Computed values

Ce-Au-In compound CeAuIn [F-43m]
functional: r2SCAN
volume of the conventional unit cell: 329.0 Å³
number of formula units Z: 4
volume per atom: 27.42 Å³

4H-MnBaO3
functional: HSE06
conventional cell volume: 252.0 Å³
number of formula units Z: 4

Sr2ZrNbO6 (strontium zirconium niobium oxide) [Fm-3m]
functional: PBEsol
conventional cell volume (40 atoms): 540.5 Å³
volume per atom: 13.51 Å³

Ba-Rh-Zn compound BaRhZn2 [R3m]
functional: SOGGA11
cell volume V (hexagonal axes): 308.9 Å³
number of atoms in the cell: 12

cubic Si3N4
functional: HSE06
volume of the conventional unit cell (56 atoms): 458.5 Å³
volume per atom: 8.188 Å³

ZrTiSn2O6 (zirconium titanium tin oxide) [R3]
functional: r2SCAN
volume of the conventional unit cell (hexagonal axes): 513.3 Å³
number of atoms in the cell: 30

marcasite-type RuSb2
functional: PBEsol
conventional cell volume: 126.0 Å³
number of atoms in the cell: 6
volume per atom: 21.00 Å³

Pd2SnSeS2 [C2/m]
functional: PET-OMat-S (machine-learned potential)
unit cell volume (24 atoms): 512.6 Å³

Sn3C2Ge [Cm]
functional: BEEF-vdW
volume of the conventional unit cell: 246.9 Å³
number of formula units Z: 2
volume per atom: 20.58 Å³

YGa28Al3O48 (yttrium gallium aluminum oxide) [P1]
functional: r2SCANh
conventional cell volume (80 atoms): 836.0 Å³
volume per atom: 10.45 Å³

AuI (gold iodide) [Cmme]
functional: HSE06+D3(BJ)
volume of the conventional unit cell: 249.0 Å³
number of atoms in the cell: 8

SnSr4Si2GeO12 [P1]
functional: rigid-ion Morse (force field)
conventional cell volume: 307.3 Å³
number of formula units Z: 1

HfCd4SiO8 [P2/m]
functional: MACE-MPA-0 (machine-learned potential)
volume of the conventional unit cell: 174.5 Å³
number of atoms in the cell: 14
volume per atom: 12.46 Å³

NiAs-type TiSb [P6_3/mmc]
functional: PBE
unit cell volume (Z = 2): 88.78 Å³

MnPdTe2 (manganese palladium telluride) [R3m]
functional: r2SCAN+rVV10
unit cell volume (hexagonal axes): 307.2 Å³
number of formula units Z: 3

GaIn2SbAs2 [Imm2]
functional: revPBE
unit cell volume: 370.9 Å³
number of atoms in the cell: 12
volume per atom: 30.91 Å³

pyrite-type PtO2
functional: MACE-MPA-0 (machine-learned potential)
unit cell volume (Z = 4): 125.1 Å³
volume per atom: 10.43 Å³

FeCo2 [P-3m1]
functional: r2SCAN
unit-cell volume (Z = 2): 67.50 Å³

K4MnZn3F12 (potassium manganese zinc fluoride) [R-3m]
functional: PBE+U
cell volume (hexagonal axes): 925.8 Å³
number of atoms in the cell: 60
volume per atom: 15.43 Å³

Ba2CoNiO5 (barium cobalt nickel oxide) [P4/mmm]
functional: SevenNet-0 (machine-learned potential)
unit cell volume: 128.0 Å³
number of formula units Z: 1

beta-NaFeO2-type CdGeN2
functional: r2SCAN
cell volume (16 atoms): 210.6 Å³
volume per atom: 13.16 Å³

InAlP2 [Pmn21]
functional: PBEsol
unit cell volume: 182.0 Å³
number of atoms in the cell: 8

Tl2SiS3 [C2/m]
functional: PBEsol
volume of the unit cell (24 atoms): 612.6 Å³

ScHO2 [Cmc2_1]
functional: CHGNet 0.3.0+D3(BJ) (machine-learned potential)
unit cell volume (16 atoms): 167.6 Å³

Y-Ag-Al compound Y6Ag5Al [Cmmm]
functional: r2SCAN
cell volume: 573.1 Å³
number of formula units Z: 2
volume per atom: 23.88 Å³

monoclinic Cu2SiS3
functional: optB88-vdW
volume of the unit cell (24 atoms): 429.3 Å³
volume per atom: 17.89 Å³

FrCuCmS3 [Cmcm]
functional: r2SCAN+rVV10
conventional cell volume (24 atoms): 647.8 Å³
volume per atom: 26.99 Å³

LiF (lithium fluoride)
functional: PBEsol
unit-cell volume: 64.15 Å³
number of atoms in the cell: 8

WRuN2 (tungsten ruthenium nitride) [P3m1]
functional: PBE
volume of the unit cell (16 atoms): 163.7 Å³

NaBaAs (sodium barium arsenide) [P6_3/mmc]
functional: r2SCAN+rVV10
volume of the conventional unit cell: 178.6 Å³
number of atoms in the cell: 6

Hf3TiC4 (hafnium titanium carbide) [P4/mmm]
functional: PBEsol
conventional cell volume: 93.63 Å³
number of formula units Z: 1

Au2AgK2FrSb2 [C2/m]
functional: HSE06
volume of the unit cell (16 atoms): 539.1 Å³
volume per atom: 33.69 Å³